| Crystal | Space group | Theory | Result |
|---|---|---|---|
| AcBi2 | Cmce | r2SCAN+rVV10 | unit cell volume (24 atoms) 855.4 Å³ |
| tetragonal Ru2Tc2Nb3ScH | P4/mmm | r2SCAN meta-GGA | unit cell volume 131.0 Å³; number of formula units Z 1 |
| cubic Al2RhOs | Fm-3m | PET-OMat-S (machine-learned potential) | unit cell volume (16 atoms) 217.9 Å³; volume per atom 13.62 Å³ |
| Cd2Si2P3As | C2 | r2SCAN meta-GGA | unit cell volume 350.0 Å³; number of formula units Z 2 |
| trigonal ZnCd3STe3 | P3m1 | HISS+SOC | unit cell volume 245.0 Å³; number of formula units Z 1; volume per atom 30.63 Å³ |
| tetragonal ordered Hf0.5Zr0.5Si | P4/mmm | DFT (PBEsol) | unit cell volume 75.29 Å³; number of atoms in the cell 4; volume per atom 18.82 Å³ |
| BaHgSe2 | Pmc21 | LAK | unit cell volume (Z = 4) 535.0 Å³ |
| La4Sb3 | I-43d | r2SCAN meta-GGA | unit cell volume 919.5 Å³; number of formula units Z 4; volume per atom 32.84 Å³ |
| Pb3SrO4 | Cmmm | DFT-LDA | unit cell volume 266.5 Å³; number of atoms in the cell 16; volume per atom 16.65 Å³ |
| half-Heusler SnCuMg | - | r2SCAN meta-GGA | unit cell volume 235.4 Å³; number of formula units Z 4 |
| monoclinic Sn4Cu3 | C2/m | r2SCAN meta-GGA | unit cell volume (14 atoms) 275.5 Å³ |
| MoP | P-6m2 | DFT (PBE) | unit cell volume (Z = 1) 29.07 Å³ |
| tetragonal VBa2O4 | I4/mmm | r2SCAN meta-GGA | unit cell volume (Z = 2) 212.3 Å³ |
| tetragonal Sn2InPd3 | P4mm | rev-vdW-DF2 | unit cell volume 113.7 Å³; number of formula units Z 1; volume per atom 18.95 Å³ |
| hexagonal dieuropium trioxide | - | r2SCAN+rVV10 | unit cell volume (Z = 1) 70.80 Å³; volume per atom 14.16 Å³ |
| orthorhombic IrMo3Ta4 | Pmmm | r2SCAN meta-GGA | unit cell volume (8 atoms) 131.8 Å³ |
| L21 GaZrCo2 | - | MACE-MPA-0 (machine-learned potential) | unit cell volume (16 atoms) 221.8 Å³; volume per atom 13.86 Å³ |
| monoclinic Al2Au2Pd3 | C2/m | r2SCAN meta-GGA | unit cell volume 217.4 Å³; number of formula units Z 2 |
| Sc2W3Si4 | Pnma | r2SCAN meta-GGA | unit cell volume (Z = 4) 557.6 Å³ |
| rhombohedral Co8VTi3 | R3m | DFT (PBE) | unit cell volume (hexagonal axes) 434.9 Å³; number of formula units Z 3 |
| zinc blende ZnS | - | DFT (PBE) | unit cell volume 160.8 Å³; number of atoms in the cell 8; volume per atom 20.10 Å³ |
| PbZn5S4Te2 | R3 | SevenNet-l3i5 (machine-learned potential) | unit cell volume (hexagonal axes, Z = 3) 915.8 Å³; volume per atom 25.44 Å³ |
| orthorhombic NbTaSi | Fmmm | r2SCAN meta-GGA | unit cell volume (Z = 8) 387.6 Å³ |
| tetragonal HfZnN2 | I41/amd | DFT (PBEsol) | unit cell volume 179.3 Å³; number of formula units Z 4; volume per atom 11.20 Å³ |